Calculated properties

1. bixbyite yttrium oxide, diffusion of interstitial magnesium, +2 charge state: DFT-r2SCAN (remark: this method missed its lab check) activation energy for 3D migration 1.05 eV
2. 3C-silicon carbide, vacancy-assisted diffusion of substitutional boron on silicon sites, neutral, unpaired electrons: 1: RPA+ on r2SCAN's orbitals (remark: r2SCAN's gap at that k-point is only 0.42 eV in one structure, and the RPA is unsure at small gaps; The program warned of lost_moment; this method missed its lab check) activation energy for 3D migration 7.69 eV